Calculated properties

Compound  Symmetry  Case  Theory  Remark  Result
orthorhombic niobium molybdenum silicide NbMo₄Si  Amm2, No. 38  -  HISS  -  lowest optical phonon at the zone centre (negative if imaginary) 121.5 cm⁻¹
beta-FeTiH  Pmma, No. 51  -  r2SCAN  -  site moments (Ti) -0.50 μB; site moments (Fe) 1.61 μB
orthorhombic Nb₄CoPt₃ intermetallic  Pmm2, No. 25  -  r2SCAN  -  cohesive energy with spin-orbit coupling 6.18 eV/atom
amorphous Zn₀.₅₉Ga₀.₂₇In₀.₁₄O₁.₂  -  -  r²SCAN with HSE06's shift  a learned potential made the glass  refractive index at 633 nm 2.027
hexagonal chromium boride CrB₂  P6₃/mmc, No. 194  (10-10) facet, terminated by B (out of Cr₂B₃), with a half-occupied layer of B, Cr₂B₂ (out of Cr₂B₃) and Cr₂B₃ beneath  r2SCAN  -  tensile surface stress averaged over directions -2.8 N/m
Mn2PtBr8  C2/m  -  r²SCAN+U+rVV10 shifted to the HSE06 gap  -  theoretical onset above band gap 0.06 eV; onset of direct absorption at 10 per μm 2.46 eV; direct absorption at 589 nm 0.00 per μm; efficiency of an ideal solar cell 0.5 μm thick by direct absorption 14.5 %
tetragonal Mn₃Ni₄Ga intermetallic  I4/mmm, No. 139  -  r2SCAN  -  quadrupole coupling size (Ga) 4.63 MHz; highest NQR line (Ga) 2.31 MHz
trigonal Ta₂NbFe₈Al intermetallic  P3m1, No. 156  -  r²SCAN with spin–orbit coupling  -  spin magnetisation 1.17 T
tetragonal Y₃Si₆N₁₁  P4bm, No. 100  -  r²SCAN+U, at the ground state's structure  -  estimated depth of Ce³⁺'s 5d level below the conduction band 0.72 eV
Y5Pd2Pt  I4/mcm  -  r2SCAN  -  net magnetic moment 0.12 μB per atom
tetragonal magnesium vanadium oxide MgV₂O₄  I4₁/a, No. 88  -  r²SCAN+U  -  nearest neighbours (Mg–O) 1.97 Å; nearest neighbours (V–O) 2.00 Å
Fe2Ni  C2/m  -  r²SCAN with spin–orbit coupling  -  magnetic anisotropy constant 0.92 MJ/m³; magnetic anisotropy energy 0.066 meV per magnetic atom; magnetic anisotropy field 1.1 T; magnetic hardness parameter 0.50; bound on the energy product 927 kJ/m³; spin magnetisation 2.16 T
YInV2O8  I-4m2  -  r2SCAN  signs depend on the cell's orientation  Pockels coefficient (r13) 1.29 pm/V; Pockels coefficient (r51) -0.27 pm/V
hexagonal manganese boride Mn₇B₃  P6₃mc, No. 186  -  r2SCAN  -  magnetisation 0.81 T; spin polarisation at Fermi level -17 %
monoclinic indium fluoride InF₂  C2/m, No. 12  -  r2SCAN  -  rms displacement at 298 K (In, a) 0.135 Å; rms displacement at 298 K (In, b) 0.104 Å; rms displacement at 298 K (In, c) 0.136 Å; rms displacement at 298 K (F, a) 0.131 Å; rms displacement at 298 K (F, b) 0.127 Å; rms displacement at 298 K (F, c) 0.121 Å
SrTiO3  I4/mcm  C migration by the interstitial mechanism, tetragonal, charge +4  HSE06  -  migration barrier (in all three dimensions) 2.17 eV
hexagonal chromium manganese germanide CrMn₆Ge₆  P6/mmm, No. 191  -  r2SCAN  -  mean Bader charge (Cr) 0.85 e; mean Bader charge (Mn) 0.30 e; mean Bader charge (Ge) -0.44 e
orthorhombic ZrHf₂GeSe₈  Cmmm, No. 65  -  r2SCAN  -  density of states within about 0.4 eV of the Fermi level 0.374 states/eV per atom
Fm-3m ScAs (100)/P6₃/mmc MoS₂ (0001) interface  -  -  r²SCAN+rVV10  this method failed a lab check: work of separation  work of separation 0.385 J/m²
rhombohedral LaMo₃B₄O₁₂  R32, No. 155  -  r²SCAN+U  -  volume 11.3 Å³ per atom
Zr3PtCu2Al3  P-62m  -  PBEsol  -  elastic constant C33 219.4 GPa; elastic constant C44 103.5 GPa; Poisson's ratio (Hill average) 0.271; longitudinal speed of sound in a polycrystal 5.726 km/s; transverse speed of sound in a polycrystal 3.211 km/s; elastic Debye temperature 416.9 K
tetragonal SmOBr  P4/nmm, No. 129  p-type transport  HSE06  -  Seebeck coefficient at 900 K (doping 1e+18 per cm³) 805 μV/K; Seebeck coefficient at 900 K (doping 1e+19 per cm³) 606 μV/K; Seebeck coefficient at 900 K (doping 1e+20 per cm³) 408 μV/K; Seebeck coefficient at 900 K (doping 1e+21 per cm³) 215 μV/K
hexagonal lanthanum lead sulfide La₅Pb₃S  P6₃/mcm, No. 193  -  r2SCAN  -  states at the Fermi level 0.49 per eV per atom
Ru (0001) in contact with tungsten carbide-type TaN (10−10)  -  -  r²SCAN+rVV10  -  work of separation 2.80 J/m²; work of adhesion (at most twice the metal's surface energy) 2.80 J/m²; contact angle 97.9 degrees; spacing 1.97 Å